nickelblödite (Na$_2$Ni(SO$_4$)$_2$·4H$_2$O) by r2SCAN+U and HSE06 -> strongest IR peak position 3523 cm^-1, highest infrared intensity among the vibrational modes 2092 km/mol, IR intensity summed over all modes 19419 km/mol, maximum polar LO phonon wavenumber 3552 cm^-1
amorphous Hf$_{0.5}$Si$_{0.5}$O$_{1.22}$N$_{0.52}$/4H-SiC by r2SCAN with hybrid band edges (remark: a learned potential made the glass; this method failed a lab check: barrier for electrons) -> conduction band offset ΔE$_c$ (positive if lower in 4H-SiC) 1.003 eV
trigonal WZr$_4$HfN$_6$ (P3m1) by DFT (r2SCAN) -> formation energy -1.55 eV per atom
NbVS5 (P21/m), sheet, 2 layers by r2SCAN+D3(BJ) -> cleavage energy 0.47 J/m²
trigonal Al$_4$Ga$_2$N$_5$P (P3m1), +1.5% biaxial strain in the (11-20) plane by HSEsol+SOC -> computed E$_g$ 0.00 eV
Ag2GeS3 (Imm2), electrons by HSE06 with spin–orbit coupling -> peak relaxation-time-normalized power factor at room temperature 9.4 ×10¹⁰ W/(m K² s), peak relaxation-time-normalized power factor at 600 K 24 ×10¹⁰ W/(m K² s), peak relaxation-time-normalized power factor at 900 K 39 ×10¹⁰ W/(m K² s)
rhombohedral AuBa$_2$P (R-3m) by DFT-PBEsol (remark: without LO-TO splitting) -> highest phonon wavenumber at q = 0 (without LO–TO splitting) 192 cm^-1
rhombohedral GeSi$_6$C$_7$ (R3m) by DFT-PBEsol -> mean atomic volume 10.6 Å³/atom
rhombohedral Pt$_2$RbSe$_3$ (R-3m) by r2SCAN with spin–orbit coupling (remark: The undoped crystal's own electrons and holes change the coefficient by 10 μV/K or more up to 10¹⁹ per cm³ at 900 K, and the second set's often at heavier doping and lower temperature too. Those values, of which some even have their sign reversed, hang on the gap, and on giving electrons and holes the same relaxation time. r2SCAN usually makes a gap too narrow. HSE06 gives these bands a gap of 1.53 eV) -> undoped electrical conductivity over relaxation time at 600 K 0.00090 ×10¹⁸ per Ω m s, undoped electrical conductivity over relaxation time at 900 K 0.039 ×10¹⁸ per Ω m s
tetragonal TiCa$_2$O$_4$ (I4/mmm) by hybrid DFT (HSE06) -> computed min. direct gap 3.76 eV
monoclinic Zn$_3$Rh$_2$La$_2$ (C2/m) by DFT (r2SCAN) -> shortest Rh–Zn distance 2.55 angstrom, shortest La–Rh distance 2.79 angstrom
BaMg6O(AsO4)4 (R-3m), (11-26) surface by DFT (r2SCAN) (remark: perhaps lowered by a distortion) -> specific surface energy 0.58 J/m²